Task: estimate the DFT (LDA) result for BaS₃ (barium trisulfide) (C2/m, #12).
Answer: volume of the conventional unit cell (Z = 2) 188.4 Å³ and volume per atom 23.55 Å³

Q: What does DFT-PBEsol give for NiPtCo₂Mo₂ (P4/mmm, #123)?
A: The unit-cell volume (Z = 1) is 77.01 Å³.

Q: What does DFT-r2SCAN give for AgGaSe₂ (silver gallium selenide) (P4̄m2, #115)?
A: The unit-cell volume is 99.25 Å³ and the number of atoms in the cell is 4.

Q: What does revPBE give for Nb (niobium) (Im3̄m, #229)?
A: The unit-cell volume is 36.78 Å³, the number of atoms in the cell is 2 and the volume per atom is 18.39 Å³.

Q: What does SevenNet-l3i5 (machine-learned potential) give for SnGe₂SiO₈ (P2, #3)?
A: The volume of the unit cell (12 atoms) is 117.1 Å³.

Task: estimate the DFT-r2SCAN result for Y2Co17 (P63/mmc).
Answer: unit cell volume (38 atoms) 476.9 Å³

Task: estimate the DFT-PBEsol result for NdOI (P4/nmm).
Answer: unit cell volume 146.0 Å³ and number of atoms in the cell 6

Task: estimate the DFT-r2SCAN result for Re₃Nb₂Hf (P4/mmm, #123).
Answer: unit cell volume 99.66 Å³ and number of formula units Z 1

Q: What does r²SCAN+rVV10 give for RuSiO₅ (P1, #1)?
A: The unit-cell volume is 655.2 Å³ and the number of formula units Z is 8.

Q: What does DFT-PBEsol give for Mo₅Nb₃ (C2/m, #12)?
A: The conventional cell volume (16 atoms) is 256.0 Å³.

Task: estimate the DFT-PBEsol result for Nb5MnAu4 (P4/mmm).
Answer: conventional cell volume 164.2 Å³, number of atoms in the cell 10 and volume per atom 16.42 Å³

Q: What does optPBE-vdW give for 3R-CuGaO₂?
A: The unit-cell volume (hexagonal axes) is 137.7 Å³ and the number of formula units Z is 3.

Task: estimate the DFT-HSE06 result for Zn₂Hg₂STe₃ (Cm, #8).
Answer: cell volume 474.8 Å³ and number of formula units Z 2

Task: estimate the PET-OMat-S (machine-learned potential) result for Sn₂NiLa (Cmcm, #63).
Answer: cell volume V 381.0 Å³ and number of atoms in the cell 16

Task: estimate the DFT (LDA) result for L21 GaPd₂Sc.
Answer: unit cell volume (Z = 4) 242.0 Å³

Task: estimate the TM result for RuIr2Si2 (P-3m1).
Answer: conventional cell volume (5 atoms) 69.41 Å³ and volume per atom 13.88 Å³